First-principles data

| crystal | space group | system | functional | result | experiment |
|---|---|---|---|---|---|
| KGeBrCl₂ | P2₁/m | - | r2SCAN+rVV10 | D_calc 3.03 g/cm³; decomposition energy ΔEd (compound minus competing phases) -7 meV atom⁻¹; cohesive energy per atom 3.24 eV per atom | - |
| cubic Pb₂ScTaO₆ | - | - | HSE06 hybrid DFT | calculated band gap 3.65 eV | - |
| NiTeO4 | Pnc2 | - | r2SCAN+U | D_calc 6.39 g/cm³; decomposition energy ΔEd (compound minus competing phases) 25 meV atom⁻¹ | - |
| MnOs | Pnma | - | r2SCAN meta-GGA | formation energy -0.03 eV per atom | - |
| SrAlGeH | P3m1 | +1% biaxial strain in the (0001) plane | DFT (PBEsol) | compression modulus 49 GPa | - |
| sulvanite Cu3NbS4 | P-43m | - | HSE06 hybrid DFT | calculated minimum direct energy gap 3.11 eV | - |
| rock-salt NaCl | Fm3̄m | - | HSE06@PBE | calculated band gap 6.46 eV | band gap 8.75 eV (rock salt, mostly low-temperature values) |
| YScTa2O8 | P2 | -0.8% biaxial strain in the (001) plane | GLLB-SC | directional harmonic mean hole mass ⟨1/mh*⟩⁻¹ 3.134 m_e | - |
| Na2SrTa2O7 | I4mm | - | r2SCAN meta-GGA | D_calc 6.33 g/cm³; cohesive energy per atom 6.24 eV per atom | - |
| MgGa | Pmma | - | r2SCAN meta-GGA | formation energy -0.13 eV per atom | MgGa (I41/a): formation enthalpy -21.07 kJ/mol (derived from measured fusion and liquid mixing enthalpies, fusion and mixing calorimetry) |
| Sc₂InN₃ | P3̄m1 | - | DFT (PBEsol) | Hill-averaged shear modulus GH 124.8 GPa; E_VRH 310.5 GPa; C11 401.5 GPa; C12 112.1 GPa; C13 101.5 GPa | - |
| ScPtAl | P6̄2m | - | r2SCAN meta-GGA | D_calc 8.44 g/cm³; decomposition energy ΔEd (compound minus competing phases) 34 meV atom⁻¹; cohesive energy per atom 5.63 eV per atom; electronic DOS g(EF) 0.75 per eV per atom | - |